Calculated properties

YInSe<sub>3</sub> (R3m, No. 160)
functional: r²SCAN+rVV10
bulk over shear modulus: 2.20
longitudinal sound speed: 3.40 km/s
transverse sound speed: 1.81 km/s
mean sound speed: 2.02 km/s
Debye temperature: 196 K
minimum lattice thermal conductivity: 0.42 W/(m K)

I4/mmm Ba2ZrS4(001) on Fm-3m PbSe(100)
functional: r²SCAN+rVV10 with HSE06 band edges
valence offset (film less substrate): -0.97 eV

SrCaTiO<sub>4</sub> (I4mm, No. 107)
functional: r2SCAN meta-GGA
refractive indices for light polarised (across c): 2.155
refractive indices for light polarised (along c): 2.120

SrTiF<sub>6</sub>·2H<sub>2</sub>O (P2<sub>1</sub>/c, No. 14)
functional: r2SCAN meta-GGA
remark: without LO-TO splitting
highest zone-center phonon frequency: 3776 cm-1

monoclinic HfO2 (P21/c), Lu on Hf's site next to Mg on Hf's site
functional: r2SCAN meta-GGA
lowest energy found relative to the nearest pair (charge -3, 4.54 Å apart): -0.07 eV

Y<sub>3</sub>CoO<sub>6</sub> (Cmc2<sub>1</sub>, No. 36)
functional: r²SCAN+U
remark: without LO-TO splitting
highest zone-center phonon frequency: 650 cm-1

NaNiIrF6 (P-31c)
functional: r²SCAN+U
nearest neighbours (Ir–F): 2.02 Å
nearest neighbours (Ni–F): 2.02 Å
nearest neighbours (Na–F): 2.29 Å

Pr<sub>5</sub>Rh<sub>4</sub>Sn<sub>10</sub> (P4/mbm, No. 127), 119Sn Mössbauer spectrum
functional: r2SCAN meta-GGA
mean isomer shift against CaSnO3 or SnO2: 1.93 mm/s

Ta<sub>2</sub>Fe<sub>3</sub>Ru (P6<sub>3</sub>/mmc, No. 194)
functional: r2SCAN meta-GGA
formation energy: -0.1 eV/atom

ilmenite NiTiO<sub>3</sub>
functional: r²SCAN+U
shear modulus: 92 GPa
Young's modulus: 240 GPa

Rb<sub>2</sub>BeGeCl<sub>6</sub> (R3m, No. 160)
functional: r²SCAN+rVV10
formation energy: -1.7 eV/atom

Ruddlesden-Popper Sr<sub>2</sub>SnO<sub>4</sub> (I4/mmm, No. 139), Al dopant on a Sn site (AlSn)
functional: r²SCAN with HSE06 band edges
remark: further charges may be stable
transition level above valence band (0/-1): 1.39 eV
transition level below conduction band (0/-1): 3.12 eV

Hf<sub>2</sub>MnPt<sub>9</sub> (P4/mmm, No. 123)
functional: r2SCAN meta-GGA
mean Bader basin volume (Hf): 11.2 Å³
mean Bader basin volume (Mn): 9.9 Å³
mean Bader basin volume (Pt): 17.4 Å³

SrMn4O8 (C2/m)
functional: r²SCAN+U
elastic constant (C11): 187 GPa
elastic constant (C12): 51.0 GPa
elastic constant (C13): 21.0 GPa
elastic constant (C22): 290 GPa
elastic constant (C23): 29.2 GPa
elastic constant (C33): 124 GPa

Rh<sub>5</sub>Si<sub>3</sub> (Pbam, No. 55)
functional: r2SCAN meta-GGA
shear modulus: 82 GPa
Young's modulus: 217 GPa

SrAl<sub>2</sub>S<sub>4</sub> (Fddd, No. 70), free holes
functional: HSE06 + spin-orbit coupling
highest power factor over relaxation time (300 K): 13 ×10¹⁰ W/(m K² s)
highest power factor over relaxation time (600 K): 18 ×10¹⁰ W/(m K² s)
highest power factor over relaxation time (900 K): 18 ×10¹⁰ W/(m K² s)